- KRuO<sub>3</sub> (space group Pm-3m, No. 221): PBEsol+DMFT γ<sub>el</sub> 14.040 mJ/(mol K²)
- GdCoIn<sub>5</sub> (space group P4/mmm, No. 123): PBEsol+DMFT γ<sub>el</sub> 5.866 mJ/(mol K²)